KCuS in Pnma
functional: DFT (r2SCAN)
conventional cell volume (12 atoms): 352.7 Å³
volume per atom: 29.39 Å³

Rb2(NH2)Cl in P2_1/m
functional: r2SCAN+rVV10
conventional cell volume: 468.5 Å³
number of formula units Z: 4

RbHgAs in P6_3/mmc
functional: r2SCAN+rVV10
conventional cell volume: 188.3 Å³
number of formula units Z: 2

Ti3Co13 in P-6m2
functional: MEAM (force field)
conventional cell volume: 184.3 Å³
number of atoms in the cell: 16

WC-type niobium nitride in P-6m2
functional: DFT (PBE)
conventional cell volume (Z = 1): 21.87 Å³

Na2Pd2In in C2/c
functional: DFT (r2SCAN)
conventional cell volume (Z = 4): 442.8 Å³

SnGeTe in P2_1/m
functional: optB88-vdW
conventional cell volume: 200.9 Å³
number of formula units Z: 2

Ti4CoCu8Al3 in P4/mmm
functional: EAM (force field)
remark: doubtful: it relaxed to a cell whose proportions differ from the given one's by over 8%
conventional cell volume: 228.0 Å³
number of atoms in the cell: 16
volume per atom: 14.25 Å³

FeSi-type ZrSb
functional: DFT (r2SCAN)
conventional cell volume (Z = 4): 182.6 Å³
volume per atom: 22.83 Å³

LaPd5Si in P4/mmm
functional: DFT (r2SCAN)
conventional cell volume (Z = 1): 120.1 Å³

GdPd6Hg in Fm-3m
functional: DFT (r2SCAN)
conventional cell volume: 535.7 Å³
number of formula units Z: 4
volume per atom: 16.74 Å³

BiSc2O2 in I4/mmm
functional: DFT (PBEsol)
conventional cell volume (10 atoms): 167.3 Å³
volume per atom: 16.73 Å³

BaTaNO2 in P4mm
functional: DFT (r2SCAN)
conventional cell volume (Z = 1): 71.30 Å³

Ag3PSe4 in P-43m
functional: AM05
conventional cell volume (Z = 1): 202.4 Å³

GeTiO4 in P321
functional: DFT (r2SCAN)
conventional cell volume: 232.8 Å³
number of formula units Z: 2

C15 TaV2 in Fd-3m
functional: MS2
conventional cell volume (24 atoms): 353.3 Å³

Be2InNb6O11 in P-3m1
functional: DFT (r2SCAN)
conventional cell volume: 280.0 Å³
number of formula units Z: 1

CaAgGe in P63/mmc
functional: DFT (r2SCAN)
conventional cell volume (Z = 2): 130.7 Å³

In3GaAs4 in Amm2
functional: PET-MAD-S 1.6+D3(BJ) (machine-learned potential)
conventional cell volume: 425.6 Å³
number of atoms in the cell: 16

Zr2S3Te in Pm
functional: rVV10
conventional cell volume: 154.2 Å³
number of formula units Z: 1

Na2AlI3 in Immm
functional: SCAN
conventional cell volume (Z = 2): 414.8 Å³

KCdMn2F7 in Imma
functional: PBE+U
conventional cell volume: 661.8 Å³
number of formula units Z: 4

Sr2CuO2Br2 in I4/mmm
functional: DFT (r2SCAN)
conventional cell volume (14 atoms): 284.5 Å³

K3Co2Cl8 in P-1
functional: r2SCAN+U+rVV10
conventional cell volume (Z = 1): 356.3 Å³